{"formula": "YSbO₄", "sg": "C2/c, no. 15", "case": "wavelength: 193, thickness: 1000, diameter: 30, bias: 2, gap: HSE06, bands: semilocal", "xc": "AMSET (on r²SCAN's bands)", "mobility of electrons in the photodiode [cm²/(V s)]": 84.1, "mobility of holes in the photodiode [cm²/(V s)]": 3.7}